Co1 Sn1 Ti1 (space group #216)
functional: r2SCAN+rVV10
ΔH_f: -0.30 eV atom⁻¹

Fm-3m Pt(111) on P63mc CdS(0001)A
functional: r2SCAN+rVV10
smallest cross-interface atomic separation: 2.23 angstrom
interfacial dipole shift: 0.139 eV

Co1 Se2 Ti6 (space group #189)
functional: r2SCAN
electronic density of states near the Fermi level (within about 0.2 eV): 0.644 states/eV per atom

B2 C2 Sr1 (space group #140), electron transport
functional: r2SCAN with spin–orbit coupling
remark: The undoped crystal's own electrons and holes change the coefficient by 10 μV/K or more up to 10¹⁸ per cm³ at 600 K and up to 10¹⁹ at 900 K, and the second set's often at heavier doping and lower temperature too. Those values, of which some even have their sign reversed, hang on the gap, and on giving electrons and holes the same relaxation time. r2SCAN usually makes a gap too narrow. HSE06 gives these bands a gap of 0.85 eV
S (300 K, doping 1e+18 cm⁻³): -517 uV/K
S (300 K, doping 1e+19 cm⁻³): -320 uV/K
S (300 K, doping 1e+20 cm⁻³): -136 uV/K
S (300 K, doping 1e+21 cm⁻³): -36 uV/K

Ta3 V2 (space group #139)
functional: PBEsol
B_0: 202 GPa

Ag1 Hg2 In1 Te4 (space group #121)
functional: HSE06
calculated band gap: 0.43 eV

NiMnF6 (space group R-3)
functional: r2SCAN+U
maximum on-site magnetic moment: 2.56 μ_B
μ_0M: 0.64 T
energetic preference for ferromagnetism over the lowest-lying alternative ordering: 5 meV per magnetic atom
experiment: saturation moment per atom 0.569 μB (LiSbF6 type, 4.2 K, magnetization vs 1/H)

O9 Pb1 U1 V2 (space group #14)
functional: r2SCAN with spin–orbit coupling
spin-orbit-induced spin splitting in the valence band: 0.00 meV
valence-band spin-splitting constant: 0.00 eV Å
conduction band spin-splitting energy: 0.00 meV
spin-splitting coefficient α for conduction electrons: 0.00 eV Å

Ag2 Mg1 Sn1 Te4 (space group #82), under uniaxial strain of -1.2% in the [100] direction
functional: MACE-MPA-0 (machine-learned potential)
remark: without LO-TO splitting
highest phonon wavenumber at q = 0 (without LO–TO splitting): 217 cm-1

sederholmite (nickel selenide), (0001) slab, terminated by a half-occupied layer of Se over Ni
functional: r2SCAN
workfunction: 5.39 eV

C13H18N2O7 (space group #1)
functional: r2SCAN+rVV10
rate of change of the band gap with pressure: -7.5 meV/GPa
calculated band gap volume deformation potential: 0.11 eV
calculated logarithmic volume derivative of the minimum direct bandgap: -0.05 eV
K: 14.6 GPa

B10 Ir2 Nb7 (space group #65)
functional: r2SCAN
average volume per atom: 10.7 Å³ per atom